Formula	Symmetry	Case	Method	Remark	Result	lab value
BeMg2SeS2	Cm, No. 8	-	PBEsol	-	harmonic average of the effective mass of holes over crystal directions 0.634 m₀	-
NaIn3Sb2Te2	P-4m2, No. 115	-	HLE17	-	harmonic average of the effective mass of holes over crystal directions 0.206 m₀	-
KCuS	Pnma	-	HSE06	doubtful	harmonic average of the effective mass of holes over crystal directions 1.124 m₀	-
cubic CaGeO3 perovskite	Pm-3m	-	LDA	-	harmonic average of the effective mass of holes over crystal directions 0.900 m₀	-
ScCu2AlO4	P-3m1, No. 164	-	PBEsol	doubtful	harmonic average of the effective mass of holes over crystal directions 1.077 m₀	-
Pb2CdS2Se	Imm2, No. 44	-	PBEsol	-	harmonic average of the effective mass of holes over crystal directions 0.211 m₀	-
Hf2CN4	P-3m1, No. 164	+3% isotropic strain within the (0001) plane	LDA	doubtful	harmonic average of the effective mass of holes over crystal directions 1.491 m₀	-
BaSrCdP2	Cmc2_1, No. 36	keeping the BaSrZnP2 lattice	LDA	-	harmonic average of the effective mass of holes over crystal directions 0.310 m₀	-
BeZn6Te7	R3, No. 146	-	r2SCAN-L	-	harmonic average of the effective mass of holes over crystal directions 0.255 m₀	-
LiCuIn2Se4	I-42m, No. 121	-	r2SCAN	-	harmonic average of the effective mass of holes over crystal directions 0.425 m₀; highest zone-center phonon frequency of the computed cell 355.1 1/cm	-
CS2	P42/mnm	at 0.5 GPa	PBEsol+D3(BJ)	doubtful	harmonic average of the effective mass of holes over crystal directions 0.803 m₀	-
Rb2SrCdSb2	P-4m2, No. 115	-	r2SCAN+D4+SOC	doubtful	harmonic average of the effective mass of holes over crystal directions 0.683 m₀	-
InAlBP3	P3m1, No. 156	-	r2SCAN	-	harmonic average of the effective mass of holes over crystal directions 0.274 m₀	-
Ga2Al4P3As3	Pm, No. 6	-	PBEsol	-	harmonic average of the effective mass of holes over crystal directions 0.234 m₀	-
Al3P2As	P6_3mc, No. 186	-	TM	-	harmonic average of the effective mass of holes over crystal directions 0.382 m₀	-
wurtzite ZnTe	P63mc	-2.4% biaxial strain in the (10-10) plane, other dimensions held	LDA	-	harmonic average of the effective mass of holes over crystal directions 0.219 m₀	unstrained ZnTe (phase not stated): hole mass = 0.6 m_e (directional geometric average mass)
LaYO2BrI	Imm2, No. 44	-	SCAN+rVV10	-	harmonic average of the effective mass of holes over crystal directions 0.860 m₀; E_mix (ref. Y2O2BrI and La2O2BrI, both P4mm) 13.68 meV per atom	-
ScGaWO6	P-31c	-	r2SCAN+D3(BJ)-ATM	-	harmonic average of the effective mass of holes over crystal directions 1.091 m₀	-
TlInSeI6	I-4, No. 82	-	r2SCAN	doubtful	harmonic average of the effective mass of holes over crystal directions 1.184 m₀	-
SnHfO3	R3m, No. 160	-	PBEsol	-	harmonic average of the effective mass of holes over crystal directions 0.908 m₀; modulus of rigidity (Hill average) 54.09 GPa; aggregate Young's modulus Y (VRH) 142.3 GPa; elastic stiffness coefficient c11 243.6 GPa; elastic stiffness coefficient c12 123.1 GPa	-
LaGaSe2	P2_1, No. 4	-	optB88-vdW	-	harmonic average of the effective mass of holes over crystal directions 0.498 m₀	-
ordered Mg0.5Zn0.5O	I-42d, No. 122	-	LDA	-	harmonic average of the effective mass of holes over crystal directions 0.984 m₀	-
SbCl5	P6_3/mmc, No. 194	pressure: 0.5 GPa	vdW-DF-cx	doubtful	harmonic average of the effective mass of holes over crystal directions 4.060 m₀	-
Cu2CdGeTeSSe2	Cm, No. 8	-	HISS+SOC	-	harmonic average of the effective mass of holes over crystal directions 0.274 m₀	-